{"compound": "CaMg2Bi2", "space_group": "P-3m1, No. 164", "system": "holes", "method": "r2SCAN + spin-orbit coupling", "remark": "The undoped crystal's own electrons and holes change the coefficient by 10 μV/K or more up to 10¹⁸ per cm³ at 600 K and up to 10¹⁹ at 900 K, and the second set's often at heavier doping and lower temperature too. Those values hang on the gap, and on giving electrons and holes the same relaxation time. r2SCAN usually makes a gap too narrow. HSE06 gives these bands a gap of 0.51 eV", "largest ratio of power factor to scattering time at 300 K [×10¹⁰ W/(m K² s)]": 3.2, "largest ratio of power factor to scattering time at 600 K [×10¹⁰ W/(m K² s)]": 9.9, "largest ratio of power factor to scattering time at 900 K [×10¹⁰ W/(m K² s)]": 18}
{"compound": "ordered Mg0.5Zn0.5S", "space_group": "Pna2_1, No. 33", "method": "r2SCANh", "computed bandgap [eV]": 4.1}
{"compound": "NbVRu3Si2", "space_group": "R3m, No. 160", "method": "AM05", "remark": "doubtful: it includes the strain energy of another functional's geometry", "ΔEf [eV atom⁻¹]": -0.6}
{"compound": "HfAu2", "space_group": "I4/mmm, No. 139", "method": "BLYP", "ΔEf [eV atom⁻¹]": -0.6}
{"compound": "Pt3Ni3Cd2", "space_group": "Pmmm, No. 47", "method": "HSE06 hybrid DFT", "mean atomic volume [Å³ per atom]": 15}
{"compound": "ordered GaSb0.5P0.5", "space_group": "I-42d, No. 122", "method": "r2SCAN meta-GGA", "remark": "signs depend on the cell's orientation", "r41 (ionic) [pm/V]": -0.61, "r63 (ionic) [pm/V]": -0.68}
{"compound": "TmNiSn", "space_group": "Pnma", "method": "r2SCAN meta-GGA", "remark": "4f levels left out", "computed bandgap [eV]": 0.0}
{"compound": "Hf2ZrTiO8", "space_group": "C2/m, No. 12", "system": "+1.5% biaxial strain in (001), no Poisson relaxation", "method": "GW (G₀W₀@HSE06)", "computed bandgap [eV]": 4.5}
{"compound": "TmCd2", "space_group": "P6/mmm, No. 191", "method": "r2SCAN meta-GGA", "450 nm reflectance [%]": 43, "550 nm reflectance [%]": 50, "633 nm reflectance [%]": 60, "650 nm reflectance [%]": 61}
{"compound": "NaLuCu2P2", "space_group": "P-3m1", "method": "r2SCAN meta-GGA", "Drude plasma frequency [eV]": 2.38, "r.m.s. Fermi speed [×10⁵ m/s]": 5.85, "ρ0 × λ [×10⁻¹⁶ Ω m²]": 54.0, "minimum plasma energy ħω_p [eV]": 1.46, "largest principal plasma frequency [eV]": 2.72, "product of bulk resistivity and mean free path (ρ0λ) along the optimal axis [×10⁻¹⁶ Ω m²]": 44.0}
{"compound": "SrZnSb", "space_group": "C2/m, No. 12", "method": "r2SCAN+rVV10", "stiffness matrix element C46 [GPa]": -3.4}
{"compound": "Ta3Pt", "space_group": "Pm-3n, No. 223", "system": "Cu-for-Pt substitution, 1 of 8 replaced", "method": "r2SCAN+SOC", "electronic DOS in a window of about ±0.4 eV centered on the Fermi energy [states/eV per atom]": 0.866}
{"compound": "zinc tantalate (ZnTa2O6)", "space_group": "C2, No. 5", "expt.": "ZnTa2O6 (Pbcn): band gap 4.36 eV", "method": "DFT (PBEsol)", "computed bandgap [eV]": 3.8}
{"compound": "PtSe2O5", "space_group": "C2/c, No. 15", "system": "at T = 300 K", "method": "r2SCAN+rVV10", "median phonon mean free path for heat conduction [nm]": 25, "median group velocity of heat-carrying phonons [km s⁻¹]": 1.8, "τ_median of heat-conducting phonons [ps]": 14}
{"compound": "Sc5MnCu4", "space_group": "P4/mmm, No. 123", "method": "r2SCAN meta-GGA", "average volume of scandium atoms by Bader partitioning [Å3]": 11.8, "average volume of manganese atoms by Bader partitioning [Å3]": 25.2, "average volume of copper atoms by Bader partitioning [Å3]": 22.5}
{"compound": "SrCuAs", "space_group": "I4_1md, No. 109", "method": "r2SCAN meta-GGA", "electron effective mass m* [m_0]": 0.96}